First-principles data

Formula	Symmetry	Method	Result
Zn2BaRb2S4	No. 1	r2SCAN meta-GGA	cell volume V 522.8 Å³; number of atoms in the cell 18; volume per atom 29.05 Å³
Hf5SnSi2	I4/mcm	r2SCAN meta-GGA	cell volume V 619.6 Å³; number of atoms in the cell 32
GeWO5	No. 19	r2SCAN+rVV10	cell volume V (Z = 4) 417.8 Å³
InTi4B4C	No. 160	r2SCAN meta-GGA	cell volume V (hexagonal axes, Z = 3) 330.6 Å³
FeSrBa2N3	No. 6	r2SCAN meta-GGA	cell volume V (Z = 2) 301.1 Å³
SnNi6Sb	No. 123	r2SCAN meta-GGA	cell volume V 100.3 Å³; number of formula units Z 1
WTa4N5	No. 187	DFT (PBEsol)	cell volume V (10 atoms) 105.1 Å³
HgCdBe2S4	No. 82	r2SCAN meta-GGA	cell volume V 305.9 Å³; number of atoms in the cell 16